ZrNbN2 (P-6) | SevenNet-l3i5 (machine-learned potential) | volume of the conventional unit cell 149.3 Å³ | number of atoms in the cell 12
CdRuNi2C (P4/mmm) | r²SCAN+rVV10 | volume of the unit cell (Z = 1) 59.45 Å³
La2Au3Ge (Fmmm) | r2SCAN | cell volume V (48 atoms) 1155 Å³ | volume per atom 24.07 Å³
Mg2GeO4 (Fd-3m) | vdW-DF-C09 | unit-cell volume (Z = 8) 575.6 Å³ | volume per atom 10.28 Å³